Computed values

La2MnHfW6O24 in P1, no. 1 | DFT (r2SCAN) | unit cell volume: 468.5 Å³ | number of formula units Z: 1 | volume per atom: 13.78 Å³
ZrNi6Al6 in Immm, no. 71 | DFT (r2SCAN) | cell volume (26 atoms): 337.0 Å³
Li2LaPd2 in I4/mmm, no. 139 | DFT (r2SCAN) | unit-cell volume (Z = 2): 196.1 Å³
Zr2MoGa in P4/mmm | DFT (r2SCAN) | unit cell volume: 75.08 Å³ | number of formula units Z: 1